Simulation summary

At the rVV10 level, ZnAsSe2S in P-1 shows a theoretical direct band gap of 0.656 eV.
At the DFT-r2SCAN level, Ga3W/amorphous silica (remark: a learned potential made the glass) shows an effective work function of the metal on the dielectric of 4.30 eV, a Φm of the separated electrode of 4.38 eV and an unrelaxed work of separation of 0.146 J m-2.
At the DFT-r2SCAN level, K3U4O12 in Im-3m shows a ΔEf of -3.21 eV per atom.
At the DFT-r2SCAN level, Sr5Pt2Ag in I4/mcm shows an ε2^inter(0.5 eV) of 50, an ε2^inter(0.75 eV) of 32, an ε2^inter(1 eV) of 28, an ε2^inter(1.25 eV) of 20, an ε2^inter(1.5 eV) of 17 and an ε2^inter(2 eV) of 10.
At the DFT-r2SCAN level, YSc2Zr in C2/m shows an average volume per atom of 26.6 Å^3/atom.
According to DFT-r2SCAN, Ca2NiRhSn4 in Amm2 has a NN Ni–Sn separation of 2.66 Å, a NN Rh–Sn separation of 2.73 Å, a NN Ca–Ni separation of 3.01 Å and a NN Ca–Rh separation of 3.02 Å.
At the DFT-r2SCAN level, Pt2GaCrO8 in Cmmm shows an ε′(633 nm) of 6.6 and an ε″(633 nm) of 2.4.
According to r2SCAN + SOC, MnAl5 in P-62m has a magnetic anisotropy energy density of 0.067 MJ/m³ and an E_MCA of 0.037 meV per magnetic atom.
According to DFT-PBEsol, MgPt4Zn3 in I4/mmm ((100)-plane biaxial strain: +2.4%, cell clamped out of plane) has an average DOS within approximately ±0.2 eV of the Fermi level of 0.241 states/eV per atom, an E(ε) − E(0) of 18.41 meV atom⁻¹ and a direction-averaged in-plane stress σip (positive for tension) of 8.263 GPa.
According to HSE06 + SOC, free carriers (electrons) in copper barium tin sulfide in P3121 has a maximum S²σ/τ at 300 K of 1.8 ×10¹⁰ W/(m K² s), a maximum S²σ/τ at 600 K of 4.7 ×10¹⁰ W/(m K² s) and a maximum S²σ/τ at 900 K of 7.7 ×10¹⁰ W/(m K² s).
At the HISS level, a neutral La-site vacancy in La2AgSi3 in P-6m2 (24-atom supercell) shows an average DOS within approximately ±0.4 eV of the Fermi level of 0.415 states/eV per atom.
According to HSE06+BSE, C6Br4O6Ru2 in C2/m has an optical gap (lowest bright exciton) of 2.325 eV.